Computed values

At the r2SCAN meta-GGA level, Sc2ReB6 (Pbam) shows a number of 3d electrons per scandium atom in filled states of 1.8, an occupied Sc 3d band centre relative to EF of -2.97 eV, a number of 5d electrons per rhenium atom in filled states of 5.8, an occupied Re 5d band centre relative to EF of -3.00 eV, a number of 2p electrons per boron atom in filled states of 2.6 and an occupied B 2p band centre relative to EF of -4.42 eV.